compound & symmetry & theory & mean Bader basin volume (K) [Å³] & mean Bader basin volume (Cr) [Å³] & mean Bader basin volume (Hf) [Å³] & mean Bader basin volume (S) [Å³] \\
\hline
potassium chromium hafnium sulfide K$_{2}$CrHf$_{2}$S$_{6}$ & C2/m & r²SCAN & 21.4 & 11.5 & 12.2 & 29.9 \\